Computed values

Mg2P4SiSn in I-4, phosphorus-site carbon (C_P) by HSE06 → (0/-1) CTL above the VBM 0.43 eV, (0/-1) CTL below the CBM 1.91 eV
Ac2CoO6Zn in Fm-3m by r2SCAN+U shifted to the HSE06 gap → α_direct at λ = 589 nm 0.00 per μm, photovoltaic efficiency limit of a 0.5 μm film from direct optical transitions 5.5 %